Calculated properties

r2SCAN+rVV10 gives amorphous 71SiO2·14.8P2O5·14.2Al2O3 (remark: a learned potential made the glass) a harmonic lattice specific heat CV at 500 K of 0.969 J/(g K) and a harmonic lattice specific heat CV at 600 K of 1.03 J/(g K).
r2SCAN+rVV10 gives amorphous Al0.5Si0.5O0.912N0.559 (remark: a learned potential made the glass) a harmonic lattice specific heat CV at 500 K of 0.985 J/(g K) and a harmonic lattice specific heat CV at 600 K of 1.05 J/(g K).